1. Ru2CaSiP in I4mm, #107: mBEEF density of states within about 0.2 eV of the Fermi energy 0.494 states/eV per atom
2. IrTi2 in I4/mmm, #139: hybrid DFT (HSE06) density of states within about 0.2 eV of the Fermi energy 0.312 states/eV per atom, avg. Fermi velocity vF 5.593 10⁵ m/s